Calculated properties

r²SCAN+rVV10 shifted to the HSE06 gap gives monoclinic ThTe3 [P2_1/m, monoclinic] a theoretical blueshift of the absorption onset from the bandgap of 0.20 eV, a threshold energy for direct absorption of 10 per micrometer of 2.05 eV and a maximum theoretical PV efficiency for a 0.5-micrometer-thick absorber (direct absorption only) of 26.0 %. r²SCAN+rVV10 shifted to the HSE06 gap predicts that monoclinic Ba2GaGeN [P2_1/m, monoclinic] has a theoretical blueshift of the absorption onset from the bandgap of 0.45 eV, a threshold energy for direct absorption of 10 per micrometer of 1.06 eV, an absorption coefficient at 589 nm from direct transitions of 31 per μm and a maximum theoretical PV efficiency for a 0.5-micrometer-thick absorber (direct absorption only) of 6.6 %. r²SCAN shifted to the HSE06 gap predicts that Rb2U3IrO12 [R-3m] has a theoretical blueshift of the absorption onset from the bandgap of 0.15 eV, a threshold energy for direct absorption of 10 per micrometer of 2.23 eV, an absorption coefficient at 589 nm from direct transitions of 0.43 per μm and a maximum theoretical PV efficiency for a 0.5-micrometer-thick absorber (direct absorption only) of 25.3 %. r²SCAN+rVV10 shifted to the HSE06 gap gives MoTeSe [R3m] a theoretical blueshift of the absorption onset from the bandgap of 0.53 eV, a threshold energy for direct absorption of 10 per micrometer of 1.72 eV, an absorption coefficient at 589 nm from direct transitions of 22 per μm and a maximum theoretical PV efficiency for a 0.5-micrometer-thick absorber (direct absorption only) of 17.8 %. r²SCAN+U shifted to the HSE06 gap predicts that triclinic NaCu2UCl8 [P-1, triclinic] has a theoretical blueshift of the absorption onset from the bandgap of 0.00 eV, a threshold energy for direct absorption of 10 per micrometer of 1.06 eV, an absorption coefficient at 589 nm from direct transitions of 0.22 per μm and a maximum theoretical PV efficiency for a 0.5-micrometer-thick absorber (direct absorption only) of 20.8 %. r²SCAN+rVV10 shifted to the HSE06 gap gives tetragonal NaLi2AsSe4 [I-42m, tetragonal] a theoretical blueshift of the absorption onset from the bandgap of 0.84 eV, a threshold energy for direct absorption of 10 per micrometer of 3.01 eV, an absorption coefficient at 589 nm from direct transitions of 0.080 per μm and a maximum theoretical PV efficiency for a 0.5-micrometer-thick absorber (direct absorption only) of 9.0 %. r²SCAN+rVV10 shifted to the HSE06 gap predicts that LaY3Se6 [P21/m] has a theoretical blueshift of the absorption onset from the bandgap of 0.69 eV, a threshold energy for direct absorption of 10 per micrometer of 3.20 eV, an absorption coefficient at 589 nm from direct transitions of 0.96 per μm and a maximum theoretical PV efficiency for a 0.5-micrometer-thick absorber (direct absorption only) of 13.2 %. r²SCAN+rVV10 shifted to the HSE06 gap predicts that triclinic PdH2I4 [P-1, triclinic] has a theoretical blueshift of the absorption onset from the bandgap of 0.39 eV, a threshold energy for direct absorption of 10 per micrometer of 2.58 eV, an absorption coefficient at 589 nm from direct transitions of 1.3 per μm and a maximum theoretical PV efficiency for a 0.5-micrometer-thick absorber (direct absorption only) of 14.8 %. r²SCAN+rVV10 shifted to the HSE06 gap predicts that monoclinic Tl3Nd2PmSe6 [C2/m, monoclinic] (remark: 4f levels left out) has a theoretical blueshift of the absorption onset from the bandgap of 0.98 eV, a threshold energy for direct absorption of 10 per micrometer of 3.40 eV, an absorption coefficient at 589 nm from direct transitions of 0.00 per μm and a maximum theoretical PV efficiency for a 0.5-micrometer-thick absorber (direct absorption only) of 5.7 %. r²SCAN shifted to the HSE06 gap gives monoclinic K2UTiN4 [P2/m, monoclinic] a theoretical blueshift of the absorption onset from the bandgap of 0.66 eV, a threshold energy for direct absorption of 10 per micrometer of 2.77 eV, an absorption coefficient at 589 nm from direct transitions of 0.12 per μm and a maximum theoretical PV efficiency for a 0.5-micrometer-thick absorber (direct absorption only) of 11.5 %. r²SCAN+U+rVV10 shifted to the HSE06 gap predicts that monoclinic Rb2NaTiBr6 [C2/m, monoclinic] has a theoretical blueshift of the absorption onset from the bandgap of 0.30 eV, a threshold energy for direct absorption of 10 per micrometer of 3.95 eV, an absorption coefficient at 589 nm from direct transitions of 0.00 per μm and a maximum theoretical PV efficiency for a 0.5-micrometer-thick absorber (direct absorption only) of 2.1 %. r²SCAN+rVV10 shifted to the HSE06 gap predicts that monoclinic CsZnGaAs2 [C2/m, monoclinic] has a theoretical blueshift of the absorption onset from the bandgap of 0.26 eV, a threshold energy for direct absorption of 10 per micrometer of 2.41 eV, an absorption coefficient at 589 nm from direct transitions of 5.4 per μm and a maximum theoretical PV efficiency for a 0.5-micrometer-thick absorber (direct absorption only) of 23.7 %.